With DFT (r2SCAN), we obtain for La2MgAl (P4/mmm) a colour CIELAB (L*) of 82, a colour CIELAB (a*) of 0.00, a colour CIELAB (b*) of 2 and a colour CIELAB (C*) of 2.

With DFT (r2SCAN), we obtain for MnNiCu2 (P4/mmm, tetragonal) a field gradient Vzz (Mn) of 1.63 ×10²¹ V/m², a field gradient's asymmetry (Mn) of 0.00, a quadrupole coupling size (Mn) of 13.0 MHz, a highest NQR line (Mn) of 3.90 MHz, a field gradient Vzz (Ni) of -1.30 ×10²¹ V/m² and a field gradient's asymmetry (Ni) of 0.00.

With r²SCAN+rVV10 and r²SCAN, we obtain for BaAs2F8 (C2/m, monoclinic) an electron Frohlich coupling of 7.83, a hole Frohlich coupling of 10.9 and a mean longitudinal polar phonon of 36 meV.

Calculations on Li2MnCl4 (I-42m, tetragonal) (ferromagnetic alignment) with revM06 yield a magnetic moment of 0.7 μB/atom.

Calculations on the point defect Se_O (site 4 of 4) in La2ZnO4 (P-1, triclinic) (substituted fraction x = 1/16) with OFR2 yield a calculated widest gap near the Fermi level of 2.838 eV and a calculated gap between filled and empty levels of 2.838 eV.

Calculations on SrCa4Ag5 (P4/mmm) with DFT (r2SCAN) yield a formation energy of -0.3 eV/atom.

Calculations on MgZn2SSe2 (I-4m2, tetragonal) (biaxially strained by +3% in the (100) plane) with PET-OMAD-S (machine-learned potential) yield a volume of 23 Å³/atom.

Calculations on the point defect V_O in Ba2LaSbO6 (R-3, rhombohedral) (at the allowed chemical potentials that minimize its formation energy) with r²SCAN with HSE06 band edges (remark: further charges may be stable) yield a formation energy with Fermi level at valence band top (charge +2) of -4.36 eV, a formation energy with Fermi level at valence band top (charge +1) of -1.38 eV and a formation energy with Fermi level at valence band top (charge 0) of 1.49 eV.